First-principles data

Calculations on K3HfS3 in C2/m with r2SCAN+rVV10 yield a 3p-projected electron count per K site in the occupied bands of 6.0, a DOS-weighted average of E − E$_{VBM}$ over occupied K 3p states of -15.90 eV, a 5d-projected electron count per Hf site in the occupied bands of 3.0, a 3p-projected electron count per S site in the occupied bands of 5.0 and a DOS-weighted average of E − E$_{VBM}$ over occupied S 3p states of -4.26 eV.